DFT results

Within r²SCAN, against HSE06's band edges, P substituting for S in monoclinic Cu2SiS3 is found to have a depth of the deepest CTL from the closest band edge of 1.15 eV and a dopant acceptor ionization energy EA − EV of 1.15 eV.
Within a hydrogen-like model (on r²SCAN's band mass), Li substituting for Zn in tetragonal CuZn2GaTe4 [I-42m, tetragonal] (remark: a hydrogen-like estimate) is found to have a depth of the deepest CTL from the closest band edge of 0.04 eV and a dopant acceptor ionization energy EA − EV of 0.04 eV.
Within r²SCAN, against HSE06's band edges, Ti on the Zn site in tetragonal Zn2TiO4 (dizinc titanate) [P4_322, tetragonal] is found to have a depth of the deepest CTL from the closest band edge of 0.91 eV.
Within r²SCAN, against HSE06's band edges, interstitial Al in ilmenite-type zinc metagermanate [R-3, rhombohedral] is found to have a depth of the deepest CTL from the closest band edge of 0.11 eV.
Within a hydrogen-like model (on r²SCAN's band mass), B substituting for Si in 3C-carborundum [F-43m, cubic] (remark: a hydrogen-like estimate) is found to have a depth of the deepest CTL from the closest band edge of 0.18 eV and a dopant acceptor ionization energy EA − EV of 0.18 eV.
Interstitial Al in cubic MgCd3Te4 [P-43m, cubic] was studied in r²SCAN+rVV10, against HSE06's band edges, where its depth of the deepest CTL from the closest band edge equals 0.89 eV.